First-principles data

Zn2PtCa (space group No. 123) by DFT (PBEsol) -> volume 17.4 Å³/atom
Rh2Sc3Y2 (space group No. 15) by r2SCAN meta-GGA -> volume 23.1 Å³/atom
Ti3Se4 (space group C2/m), +0.75% uniaxial strain along [001] by DFT (PBEsol) -> volume 18.8 Å³/atom
Ga3Ba4Si (space group No. 25) by r2SCAN meta-GGA -> volume 34.8 Å³/atom
RbKZnO2 (space group I4mm) by DFT-LDA -> volume 20.2 Å³/atom
AlInMgTe4 (space group No. 82) by r2SCAN meta-GGA -> volume 34.3 Å³/atom
SnCu2STe2 (space group No. 156) by MACE-MPA-0 (machine-learned potential) -> volume 21.8 Å³/atom
NiPt2Co (space group No. 123) by r2SCAN meta-GGA -> volume 13.2 Å³/atom
Pd4Sr3As4 (space group No. 47) by r²SCAN+rVV10 -> volume 21.4 Å³/atom
SbBO3 (space group P21/c) by r²SCAN+rVV10 -> volume 13.0 Å³/atom
Ba4GeO (space group No. 63) by r2SCAN meta-GGA -> volume 41.6 Å³/atom
AgZn2AlSe4 (space group I-42m) by DFT-LDA -> volume 23.0 Å³/atom